crystal & symmetry & method & result \\
\hline
monoclinic La$_{3}$Y$_{3}$InGa$_{2}$Ge$_{3}$ & C2 & r²SCAN & DOS near E$_{F}$ (about ±0.4 eV) 0.673 states/eV per atom; maximum zone-centre vibrational frequency of the computational cell 184.9 cm^-1; energy of mixing ΔE$_{mix}$ (reference states: LaYGaGe and LaYInGe, both in space group Amm2) 5.450 meV atom⁻¹ \\
monoclinic Y$_{2}$Hf$_{4}$In$_{3}$N$_{3}$ & C2/c & r²SCAN & theoretical band gap with SOC 0.00 eV \\